DFT results

hexagonal ordered HgW0.5Mo0.5N2 in P-6m2 was studied in SCAN+rVV10, where its unit cell volume (8 atoms) equals 102.6 Å³. HfPd in P4/nmm was studied in PBEsol, where its unit cell volume (Z = 2) equals 70.90 Å³ and its volume per atom equals 17.72 Å³. trigonal CGeSi6 in P3m1 was studied in GFN1-xTB (tight binding), where its unit cell volume equals 156.1 Å³ and its number of atoms in the cell equals 8. Within SevenNet-0+D3(BJ) (machine-learned potential), trigonal La2Y3ScS9 in P3m1 is found to have a unit cell volume (15 atoms) of 346.4 Å³. monoclinic Ge6SnC in Cm was studied in PBEsol, where its unit cell volume (48 atoms) equals 1003 Å³ and its volume per atom equals 20.89 Å³. Within PET-OMat-S (machine-learned potential), orthorhombic K2PtSeS in Pmmm is found to have a unit cell volume (Z = 2) of 265.8 Å³. orthorhombic GaAl3P2As2 in Cmm2 was studied in HSE06, where its unit cell volume equals 346.9 Å³ and its number of formula units Z equals 2. Within MACE-MPA-0 (machine-learned potential), half-Heusler ZrNiGe in F-43m is found to have a unit cell volume of 204.9 Å³ and a number of formula units Z of 4. Ag4Au4Sb in I4/mmm was studied in r2SCAN, where its unit cell volume (18 atoms) equals 328.1 Å³. Within r2SCAN, hexagonal LiSnP in P63mc is found to have a unit cell volume (Z = 2) of 145.0 Å³. orthorhombic BaSnS3 in Pnma was studied in HSE06, where its unit cell volume (Z = 4) equals 494.2 Å³. tetragonal Mo2Si in I4/mcm was studied in PBEsol, where its unit cell volume (Z = 4) equals 170.9 Å³ and its volume per atom equals 14.24 Å³.